Simulation summary

Task: estimate the PET-OMat-S (machine-learned potential) result for Co₃Pd₂ (P3̄m1, #164).
Answer: volume of the conventional unit cell (10 atoms) 128.2 Å³

Task: estimate the GGA-PBEsol result for RuNiSi₂ (P2₁, #4).
Answer: conventional cell volume 95.52 Å³, number of formula units Z 2 and volume per atom 11.94 Å³

Q: What does MACE-MPA-0 (machine-learned potential) give for Co₅NiSe₈ (F4̄3m, #216)?
A: The unit cell volume is 978.3 Å³ and the number of atoms in the cell is 56.

Task: estimate the GGA-PBEsol result for gamma-TiCu (P4/nmm, #129).
Answer: unit-cell volume 55.49 Å³ and number of atoms in the cell 4

Q: What does PET-OMat-S (machine-learned potential) give for La2Zr2O7 (Fd-3m)?
A: The unit cell volume is 1280 Å³ and the number of formula units Z is 8.

Q: What does GGA-PBE give for ZnLa₄HgSe₈ (I4̄, #82)?
A: The cell volume V is 907.0 Å³ and the number of formula units Z is 2.

Task: estimate the r²SCAN result for LaMo₅O₈ (P2₁/c, #14).
Answer: unit cell volume (Z = 4) 647.4 Å³ and volume per atom 11.56 Å³

Q: What does MACE-MPA-0 (machine-learned potential) give for K2NiF6 (Fm-3m)?
A: The unit-cell volume (Z = 4) is 591.2 Å³.

Task: estimate the rev-vdW-DF2 result for SrPd₂As₂ (I4/mmm, #139).
Answer: volume of the conventional unit cell (10 atoms) 204.5 Å³

Q: What does optB88-vdW give for ditungsten nitride (W₂N) (P6₃/mmc, #194)?
A: The cell volume V is 74.50 Å³, the number of formula units Z is 2 and the volume per atom is 12.42 Å³.

Task: estimate the r²SCAN+U result for MnZrO4 (P2/c).
Answer: volume of the conventional unit cell (12 atoms) 123.8 Å³

Q: What does PET-OMat-S (machine-learned potential) give for Ga2AlN3 (Cm)?
A: The conventional cell volume is 273.0 Å³, the number of atoms in the cell is 24 and the volume per atom is 11.37 Å³.

Task: estimate the CHGNet 0.3.0 (machine-learned potential) result for NbSnO₄ (P2₁3, #198).
Answer: unit cell volume 420.4 Å³, number of formula units Z 4 and volume per atom 17.52 Å³

Task: estimate the HSE06 result for BaBiS₂F (P4/nmm, #129).
Answer: unit cell volume 248.2 Å³, number of formula units Z 2 and volume per atom 24.82 Å³

Task: estimate the SevenNet-0 (machine-learned potential) result for NbNH (Pmn21).
Answer: volume of the conventional unit cell (6 atoms) 57.50 Å³

Q: What does r²SCAN+U give for CuNi₃O₄ (Cmmm, #65)?
A: The unit-cell volume is 148.5 Å³, the number of atoms in the cell is 16 and the volume per atom is 9.280 Å³.

Q: What does r²SCAN give for CdIn2Pb3 (Cmmm)?
A: The volume of the conventional unit cell is 340.2 Å³ and the number of atoms in the cell is 12.

Task: estimate the rigid-ion Morse (force field) result for magnesium metasilicate (MgSiO₃) (C2/m, #12).
Answer: conventional cell volume (20 atoms) 203.1 Å³ and volume per atom 10.15 Å³

Q: What does BEEF-vdW give for aluminum (Al) (R3̄m, #166)?
A: The cell volume (hexagonal axes, 9 atoms) is 147.4 Å³.

Q: What does GGA-PBEsol give for CoAg₂ (P3̄m1, #164) (remark: not the ground state)?
A: The conventional cell volume (3 atoms) is 44.07 Å³.

Task: estimate the r²SCAN result for Pt₅Ga₂Si₈ (I4/m, #87).
Answer: conventional cell volume (30 atoms) 483.6 Å³

Task: estimate the r²SCAN result for NdGeBO₅ (P2₁/c, #14).
Answer: volume of the unit cell 380.8 Å³ and number of formula units Z 4

Task: estimate the HSE06+D3(BJ) result for Zr₂IClBr₄ (Pm, #6).
Answer: unit cell volume (8 atoms) 241.9 Å³ and volume per atom 30.24 Å³

Q: What does r²SCAN+D3(BJ) give for C₆H₆Cl₂N₂O (P1̄, #2)?
A: The unit cell volume (Z = 2) is 376.5 Å³.